Calculated properties

## ordered In0.75Ga0.25Te [P3m1, #156]
HSE06 results
computed band-gap energy: 0.71 eV

## CaPd2Au4 [I4/mmm]
rev-vdW-DF2 results
density of electronic states g(E) within roughly 0.2 eV on either side of the Fermi level: 0.373 states/eV per atom

## Ca2Pd4AgAs3 [P-4m2, #115]
r2SCAN results
average atomic basin volume of calcium from Bader analysis: 14.1 Å³
average atomic basin volume of palladium from Bader analysis: 20.4 Å³
average atomic basin volume of silver from Bader analysis: 19.0 Å³
average atomic basin volume of arsenic from Bader analysis: 21.0 Å³

## Ag2SO3 [P21/c, #14], (001) surface plane, terminated by O over Ag, from the bulk band edges
HSE06 results
surface IP: 6.82 eV

## YAuZn4 [P-6m2, #187]
r2SCAN with the coupling to phonons results
γ (r2SCAN): 7.68 mJ/(mol K²)

## β-Ga2Se3 [Cc, #9], Zn on the Ga site
the study of a defect (r2SCAN, along one configuration coordinate) results
full width at half height of the defect luminescence band at 300 K: 0.27 eV
defect electron-phonon coupling strength (Huang-Rhys S): 8.6

## Ta14WRu [Cmmm, #65]
r2SCAN results
44 component of the elastic stiffness tensor in Voigt notation: 71.8 GPa
55 component of the elastic stiffness tensor in Voigt notation: 75.2 GPa
66 component of the elastic stiffness tensor in Voigt notation: 61.2 GPa

## SrCaP4O8 [Cm, #8]
HSE06+D3(BJ) results
threshold energy for strong absorption (10 per micrometer): 4.858 eV
power reflection coefficient at 589 nm: 9.165 %
589 nm refractive index: 1.868
absorption index k at 589 nm: 0.000
193 nm refractive index: 1.901
absorption index k at 193 nm: 0.490

## Ca6SnO8 [Fm-3m], Tb on Ca's site, in the growth that favours it most
r2SCAN with HSE06 band edges results
remark: further charges may be stable
defect formation energy with E_F halfway between the VBM and CBM: -0.35 eV

## Tl2Ag2PuSe4 [C2/m, #12]
r2SCAN+rVV10 shifted to the HSE06 gap results
refractive index n (λ → ∞): 3.29
high-frequency relative permittivity: 10.9
589 nm refractive index: 2.91
long-wavelength birefringence: 0.346
refractive-index anisotropy at 589 nm: 0.198
optical absorption edge at 1 μm⁻¹ (direct transitions only): 1.06 eV

## BaYCuSe3 [Cmcm, #63], Y on the Ba site, in the growth that favours it most
r2SCAN+rVV10 with HSE06 band edges results
remark: further charges may be stable
defect formation energy with E_F halfway between the VBM and CBM: 0.75 eV

## P4/mmm TiAl(101) on P21 HfZrO4(10-2) [ferroelectric hafnia (210)]
r2SCAN+rVV10 results
shortest interfacial contact distance: 2.06 Å
interface dipole potential: 1.17 eV